{"formula": "LaAlSi2", "sg": "P-3m1", "xc": "HISS", "cell volume V [Å³]": 171.6, "number of atoms in the cell": 8}
{"formula": "RbI2", "sg": "P-1", "xc": "r2SCAN", "cell volume V [Å³]": 580.4, "number of formula units Z": 4}
{"formula": "Zr2Se2S", "sg": "C2/m", "xc": "r2SCAN", "cell volume V (Z = 4) [Å³]": 445.0}
{"formula": "Zr3Ti3Sn2Pb", "sg": "P-62m", "xc": "r2SCAN", "cell volume V (Z = 1) [Å³]": 189.9}
{"formula": "TiCu2", "sg": "P6/mmm", "xc": "PBEsol", "cell volume V (3 atoms) [Å³]": 38.28, "volume per atom [Å³]": 12.76}
{"formula": "AgInI2", "sg": "I4/mcm", "xc": "r2SCAN+rVV10", "cell volume V [Å³]": 519.8, "number of formula units Z": 4, "volume per atom [Å³]": 32.49}
{"formula": "Y3GaAl2N6", "sg": "P3m1", "xc": "HSE06", "cell volume V [Å³]": 171.9, "number of formula units Z": 1}
{"formula": "MgTi3N", "sg": "Pm-3m", "xc": "LDA", "cell volume V (Z = 1) [Å³]": 69.52}
{"formula": "Na3As-type lithium phosphide", "xc": "PET-OMAD-S (machine-learned potential)", "cell volume V [Å³]": 114.6, "number of formula units Z": 2}
{"formula": "Hg3SnS4", "sg": "Cmmm", "xc": "SevenNet-0 (machine-learned potential)", "remark": "doubtful: it relaxed to a cell whose proportions differ from the given one's by over 8%", "cell volume V (Z = 2) [Å³]": 380.3}
{"formula": "AgSn3", "sg": "R-3m", "xc": "r2SCAN", "cell volume V (hexagonal axes, 12 atoms) [Å³]": 310.0}
{"formula": "Zr2TiSn", "sg": "P4/mmm", "xc": "HSE06", "cell volume V (Z = 1) [Å³]": 83.07}
{"formula": "ScCu2", "sg": "I4/mmm", "xc": "r2SCAN", "cell volume V [Å³]": 88.95, "number of atoms in the cell": 6}
{"formula": "Rb3As7", "sg": "P-1", "xc": "r2SCAN+rVV10", "cell volume V [Å³]": 688.8, "number of atoms in the cell": 20}
{"formula": "InGaN2", "sg": "P3m1", "xc": "PBE", "cell volume V [Å³]": 55.63, "number of formula units Z": 1}
{"formula": "tetragonal double perovskite Cs2AgAuCl6", "xc": "optB86b-vdW", "cell volume V [Å³]": 577.0, "number of atoms in the cell": 20}
{"formula": "Pd12In3Sn", "sg": "P4/mmm", "xc": "r2SCAN", "cell volume V (16 atoms) [Å³]": 256.0}
{"formula": "Ca2Ni4Ga3Sn", "sg": "P-4m2", "xc": "r2SCAN", "cell volume V (10 atoms) [Å³]": 172.1, "volume per atom [Å³]": 17.21}
{"formula": "FeMoN2", "sg": "Cm", "xc": "r2SCAN", "cell volume V [Å³]": 156.2, "number of formula units Z": 4}
{"formula": "YZrPt2", "sg": "Amm2", "xc": "r2SCAN", "cell volume V (8 atoms) [Å³]": 163.6}
{"formula": "scandium oxide (Sc2O3)", "sg": "Pbcn", "xc": "PBE", "cell volume V [Å³]": 231.5, "number of formula units Z": 4}
{"formula": "Cu2AgIn4", "sg": "R-3m", "xc": "MACE-MPA-0 (machine-learned potential)", "cell volume V (hexagonal axes) [Å³]": 456.6, "number of formula units Z": 3, "volume per atom [Å³]": 21.75}
{"formula": "MgTiIrAl", "sg": "F-43m", "xc": "PET-OMAD-S (machine-learned potential)", "cell volume V (Z = 4) [Å³]": 239.4}
{"formula": "SrZn2P2", "sg": "P-3m1", "xc": "PBE", "cell volume V [Å³]": 104.1, "number of atoms in the cell": 5}